Q: What does r²SCAN give for monoclinic Al8Ga2V [C2/m, No. 12]?
A: The Al–Al nearest-neighbor distance is 2.72 Å, the minimum Ga–Al interatomic distance is 2.73 Å and the minimum V–Al interatomic distance is 2.76 Å.

Task: estimate the GGA-PBEsol result for orthorhombic In2Se [Pnnm, No. 58].
Answer: near-Fermi-level density of states (DOS, window half-width ≈ 0.4 eV) 0.308 states/eV per atom

Task: estimate the r2SCAN with HSE06 band edges result for the Pm_Ca defect in ilmenite-type SnCaO3 (remark: further charges may be stable).
Answer: unpaired electron count excluding 4f shells at charge +1 0.00 and unpaired electron count excluding 4f shells at charge 0 1

Q: What does r²SCAN give for hexagonal CdBiAgF6 [P-6, No. 174]?
A: The electron density-of-states effective mass is 2.4 m0, the electron effective density of states (Nc) at room temperature is 9.4e+19 cm^-3, the CB1–CB2 separation is 1.13 eV, the effective mass of holes is 16 m0, the hole density-of-states effective mass is 22 m0 and the valence-band effective DOS at room temperature is 2.6e+21 cm^-3.

Task: estimate the r2SCAN+rVV10 result for triclinic Nd(NH2SO3)3·2H2O [P-1, No. 2].
Answer: C44 16.9 GPa, C55 21.5 GPa, C66 11.5 GPa, C14 -5.8 GPa, C15 4.3 GPa and C16 -2.6 GPa

Q: What does r²SCAN give for orthorhombic Mg2OS [Pmmn, No. 59] (+1.6% biaxial strain in the (001) plane, other dimensions held)?
A: The E_strain is 5.149 meV per atom and the mean in-plane stress σ∥ (positive = tensile) is 3.782 GPa.

Q: What does r2SCAN+U give for usovite-type V2CoCaBa2F14?
A: The Vzz at the V nucleus is -9.08 ×10²¹ V/m², the V quadrupolar asymmetry parameter ηQ is 0.29, the V quadrupolar coupling magnitude is 11.4 MHz and the highest zero-field quadrupole resonance frequency of the V nuclei is 2.42 MHz.

Q: What does MACE-MPA-0 (machine-learned potential) give for tetragonal Nb6Ta [I4/mmm, No. 139] (+1.6% biaxial strain in the (001) plane)?
A: The E_strain is 6.082 meV per atom and the mean in-plane stress σ∥ (positive = tensile) is 3.176 GPa.

Task: estimate the r²SCAN result for Mg2HfRh3 [P-3m1].
Answer: average QTAIM atomic volume of Mg 5.2 Å3, average QTAIM atomic volume of Hf 12.9 Å3 and average QTAIM atomic volume of Rh 23.2 Å3

Task: estimate the r²SCAN result for NaGa4 [I4/mmm].
Answer: resistivity × MFP, worst axis 61.3 ×10⁻¹⁶ Ω m²

Task: estimate the HSE result for orthorhombic InAl2As3 [Cmc2_1, No. 36].
Answer: CBM effective mass 0.10 m0

Q: What does r²SCAN give for orthorhombic Cu2YLa [Amm2, No. 38]?
A: The C11 is 89.4 GPa, the C12 is 47.1 GPa, the C13 is 46.3 GPa, the C22 is 71.0 GPa, the C23 is 57.6 GPa and the C33 is 71.6 GPa.